formula & symmetry & theory & remark & result \\
\hline
MnCu₂ & C2/m, No. 12 & r²SCAN & - & energy above competing phases 33 meV/atom; states at Fermi level 0.35 per eV per atom \\
AuSbO3 & C2/m & r²SCAN & with spin-orbit coupling & energy above competing phases 54 meV/atom \\